Q: What does DFT-r2SCAN give for Ta$_{6}$NbBi [Pmm2]?
A: The total magnetic moment is 0.00 μB per formula unit.

Q: What does DFT-r2SCAN give for KAgO2 [P4/mmm] (remark: the magnetic order is undecided)?
A: The total magnetic moment is 0.55 μB per formula unit.

Task: estimate the DFT-r2SCAN result for CdGeN2 [I-42d].
Answer: total magnetic moment 0.00 μB per formula unit

Task: estimate the DFT-r2SCAN result for SrAgP [P63/mmc].
Answer: total magnetic moment 0.00 μB per formula unit

Q: What does DFT-r2SCAN give for Ti5NbSn2 [I4/mmm]?
A: The total magnetic moment is 2.39 μB per formula unit.

Q: What does r2SCAN+rVV10 give for CsCuBeTe$_{2}$ [Pbcm]?
A: The total magnetic moment is 0.00 μB per formula unit.

Task: estimate the r2SCAN+rVV10 result for Ba$_{2}$Ni$_{2}$Si [R-3m].
Answer: total magnetic moment 0.9 μB per formula unit

Q: What does DFT-r2SCAN give for Co$_{8}$Au [I4/mmm]?
A: The total magnetic moment is 14.8 μB per formula unit.